Calculated properties

## orthorhombic CaLu2O4 [Pnma]
DFT-r2SCAN results
optical dielectric constant: 4.00
ionic contribution to the dielectric constant: 25.6
refractive index: 2.00
birefringence δ: 0.061
sub-gap reflectivity R: 0.111
αel: 11.0 Å³ per formula unit

## tetragonal Cd3BeS4 [I-42m]
DFT-r2SCAN results
Bader volume averaged over Cd sites: 20.1 Å3
Bader volume averaged over Be sites: 2.1 Å3
Bader volume averaged over S sites: 28.5 Å3

## tetragonal Mg2In9Sn [P4/mmm]
DFT-r2SCAN results
interband imaginary permittivity ε″ at 0.5 eV: 251
interband imaginary permittivity ε″ at 0.75 eV: 130
interband imaginary permittivity ε″ at 1 eV: 92
interband imaginary permittivity ε″ at 1.25 eV: 55
interband imaginary permittivity ε″ at 1.5 eV: 34
interband imaginary permittivity ε″ at 2 eV: 14

## amorphous B38C31N20H11 at 3.148 g/cm³
r²SCAN+rVV10 results
remark: a learned potential made the glass; the glass is under strong stress
mean Born effective charge of boron: 1.62 e
mean Born effective charge of carbon: -0.70 e
mean Born effective charge of hydrogen: 0.12 e
mean Born effective charge of nitrogen: -2.06 e

## Li2RuCdH6 [Cm]
DFT-r2SCAN results
formation energy from the elements: -0.27 eV atom⁻¹

## V4InGaC2 [P-6m2]
DFT-r2SCAN results
EFG Vzz (In): -19.0 ×10²¹ V/m²
EFG asymmetry parameter η at the In site: 0.00
In quadrupolar coupling constant CQ (absolute value): 355 MHz
frequency of the uppermost In NQR line: 59.1 MHz
EFG Vzz (Ga): -13.2 ×10²¹ V/m²
EFG asymmetry parameter η at the Ga site: 0.00

## rhombohedral Bi3SbTe6 [R-3m]
r²SCAN+rVV10 results
B/G: 1.59
longitudinal sound velocity: 2.74 km/s
speed of sound (transverse waves): 1.61 km/s
Debye sound velocity vD: 1.78 km/s
characteristic Debye temperature Θ: 163 K
theoretical minimum κL: 0.31 W m-1 K-1

## orthorhombic LaPdGa2Ge [Imm2]
DFT-r2SCAN results
formation energy from the elements: -0.77 eV atom⁻¹

## orthorhombic LaCo2GeN [Cmcm], (110) face
DFT-r2SCAN results
work function Φ: 2.51 eV

## MnPd4CuGa2 [P4/mmm]
DFT-PBEsol results
formation energy from the elements: -0.46 eV atom⁻¹

## monoclinic Ta2O3(TeO3)2 [P21/c], fluorine substituting for oxygen, site 4e at 0.28 0.07 0.91
r²SCAN with HSE06 band edges results
remark: further charges may be stable
charge-state transition level (+/0) referenced to the VBM: 3.40 eV
charge-state transition level (+/0) under the CBM: 1.28 eV

## tetragonal ZrCu2Al5 [I4/mmm]
DFT-r2SCAN results
average interband ε₂ between 800 and 2500 nm: 28